Calculated properties

tetragonal intermetallic LaPdPtGa₂ (103) in P4/nmm, no. 129 was studied in r²SCAN, where its work function φ equals 3.87 eV.

tetragonal barium beryllium hydride (BaBeH₄) in P4₂/nmc, no. 137 was studied in r²SCAN, where its V/N equals 12.8 Å³/atom.

The (113) face of orthorhombic dimolybdenum boride (Mo₂B) in Fddd, no. 70 was studied in r²SCAN, where its surface energy equals 3.28 J m⁻².

P-type transport in trigonal tungsten sulfoselenide (WSeS) in P3̄m1, no. 164 was studied in HSE06 with spin–orbit coupling, where its maximum S²σ/τ at 300 K equals 4.1 ×10¹⁰ W/(m K² s), its maximum S²σ/τ at 600 K equals 12 ×10¹⁰ W/(m K² s) and its maximum S²σ/τ at 900 K equals 23 ×10¹⁰ W/(m K² s).